Computed values

Task: estimate the r2SCAN+U result for CaO12P3TiW (Cc).
Answer: shear modulus of elasticity 43.5 GPa, Young's modulus 118 GPa, Poisson's ratio σ 0.36, mass density 3.85 g/cm^3, inverse volume compressibility 135 GPa and universal elastic anisotropy index 0.36

Task: estimate the r2SCAN+U result for O4TiV2 (Fd-3m).
Answer: shear modulus of elasticity 68 GPa and Young's modulus 181 GPa

Task: estimate the DFT (r2SCAN) result for CaCu5-type Fe5Gd.
Answer: shear modulus of elasticity 62.8 GPa, Young's modulus 160 GPa, Poisson's ratio σ 0.27, mass density 7.98 g/cm^3, inverse volume compressibility 115 GPa and universal elastic anisotropy index 0.12

Q: What does r2SCAN+rVV10 give for InSbSi2Te6 (P312)?
A: The shear modulus of elasticity is 14 GPa and the Young's modulus is 35 GPa.

Q: What does DFT (r2SCAN) give for Fe2Zr3 (P4/mmm)?
A: The shear modulus of elasticity is 42.4 GPa, the Young's modulus is 113 GPa, the Poisson's ratio σ is 0.33, the mass density is 7.26 g/cm^3, the inverse volume compressibility is 109 GPa and the universal elastic anisotropy index is 0.78.

Task: estimate the DFT (r2SCAN) result for Ba2GaSn2 (C2/m).
Answer: shear modulus of elasticity 19.6 GPa, Young's modulus 48.7 GPa, Poisson's ratio σ 0.24, mass density 5.69 g/cm^3, inverse volume compressibility 30.9 GPa and universal elastic anisotropy index 0.44

Q: What does DFT (PBEsol) give for IrMgNd4 (F-43m)?
A: The shear modulus of elasticity is 25 GPa and the Young's modulus is 65 GPa.

Q: What does DFT (r2SCAN) give for Ta3Nb2Pt (P4/mmm)?
A: The shear modulus of elasticity is 55.8 GPa, the Young's modulus is 154 GPa, the Poisson's ratio σ is 0.38, the mass density is 14.6 g/cm^3, the inverse volume compressibility is 214 GPa and the universal elastic anisotropy index is 0.19.

Q: What does DFT (r2SCAN) give for FO7Sb3 (Cmmm)?
A: The shear modulus of elasticity is 121 GPa, the Young's modulus is 306 GPa, the Poisson's ratio σ is 0.26, the mass density is 6.30 g/cm^3, the inverse volume compressibility is 210 GPa and the universal elastic anisotropy index is 1.5.

Q: What does DFT (r2SCAN) give for CoNiTa4 (I422)?
A: The shear modulus of elasticity is 79.1 GPa, the Young's modulus is 213 GPa, the Poisson's ratio σ is 0.35, the mass density is 15.2 g/cm^3, the inverse volume compressibility is 235 GPa and the universal elastic anisotropy index is 0.66.

Task: estimate the r2SCAN+U result for Ca4Mn3O3(BO3)3(CO3) (P63).
Answer: shear modulus of elasticity 63.7 GPa, Young's modulus 161 GPa, Poisson's ratio σ 0.26, mass density 3.52 g/cm^3, inverse volume compressibility 114 GPa and universal elastic anisotropy index 0.01
Experimentally, it has a density of 3.44 g/cm³ (gaudefroyite).

Q: What does DFT (r2SCAN) give for SrCa5Pd6 (Immm)?
A: The shear modulus of elasticity is 20.7 GPa, the Young's modulus is 55.5 GPa, the Poisson's ratio σ is 0.34, the mass density is 5.78 g/cm^3, the inverse volume compressibility is 58.1 GPa and the universal elastic anisotropy index is 0.23.

Q: What does DFT (r2SCAN) give for AgPd2Sn (Fm-3m)?
A: The shear modulus of elasticity is 26.9 GPa, the Young's modulus is 75.9 GPa, the Poisson's ratio σ is 0.41, the mass density is 10.9 g/cm^3, the inverse volume compressibility is 144 GPa and the universal elastic anisotropy index is 11.

Task: estimate the DFT (r2SCAN) result for O6PdSc3 (R-3).
Answer: shear modulus of elasticity 69.3 GPa, Young's modulus 184 GPa, Poisson's ratio σ 0.33, mass density 4.69 g/cm^3, inverse volume compressibility 176 GPa and universal elastic anisotropy index 0.13

Task: estimate the DFT (r2SCAN) result for Heusler AlCu2Zn.
Answer: shear modulus of elasticity 53.6 GPa, Young's modulus 142 GPa, Poisson's ratio σ 0.33, mass density 7.21 g/cm^3, inverse volume compressibility 137 GPa and universal elastic anisotropy index 6.6

Task: estimate the DFT (r2SCAN) result for Mg2MoN4W (P-6m2).
Answer: shear modulus of elasticity 208 GPa, Young's modulus 498 GPa, Poisson's ratio σ 0.19, mass density 8.26 g/cm^3, inverse volume compressibility 271 GPa and universal elastic anisotropy index 0.09

Q: What does DFT (r2SCAN) give for Be6Cl4F12Si (I-43m)?
A: The shear modulus of elasticity is 29 GPa and the Young's modulus is 75 GPa.

Task: estimate the DFT (r2SCAN) result for fcc aluminium.
Answer: shear modulus of elasticity 43.4 GPa, Young's modulus 113 GPa, Poisson's ratio σ 0.30, mass density 2.82 g/cm^3, inverse volume compressibility 93.5 GPa and universal elastic anisotropy index 0.06
Experiment gives it a shear modulus of 25 GPa (approximate), a Young's modulus of 70 GPa (thin rod), a Poisson's ratio of 0.355 (polycrystal, rolled), a density of 2.7 g/cm³ (cubic, 293 K) and a bulk modulus of 70 GPa.

Q: What does DFT (r2SCAN) give for BaInIrZn (R3m)?
A: The shear modulus of elasticity is 17.2 GPa, the Young's modulus is 46.9 GPa, the Poisson's ratio σ is 0.36, the mass density is 8.09 g/cm^3, the inverse volume compressibility is 55.3 GPa and the universal elastic anisotropy index is 0.53.

Task: estimate the r2SCAN+rVV10 result for AgInMg2Te4 (I-4).
Answer: shear modulus of elasticity 13 GPa and Young's modulus 36 GPa

Task: estimate the DFT (r2SCAN) result for chalcopyrite Ga2AsP (I-42d).
Answer: shear modulus of elasticity 53 GPa and Young's modulus 130 GPa

Task: estimate the DFT (r2SCAN) result for MnRu4Ti3 (P4/mmm).
Answer: shear modulus of elasticity 109 GPa, Young's modulus 280 GPa, Poisson's ratio σ 0.28, mass density 8.77 g/cm^3, inverse volume compressibility 214 GPa and universal elastic anisotropy index 0.14

Task: estimate the DFT (r2SCAN) result for AgCu2GaS4 (Pmn2_1).
Answer: shear modulus of elasticity 19.8 GPa, Young's modulus 54.7 GPa, Poisson's ratio σ 0.38, mass density 4.67 g/cm^3, inverse volume compressibility 78.3 GPa and universal elastic anisotropy index 0.61

Q: What does DFT (r2SCAN) give for O4PbPt2 (P-1)?
A: The shear modulus of elasticity is 57.3 GPa, the Young's modulus is 146 GPa, the Poisson's ratio σ is 0.27, the mass density is 11.8 g/cm^3, the inverse volume compressibility is 97.2 GPa and the universal elastic anisotropy index is 0.70.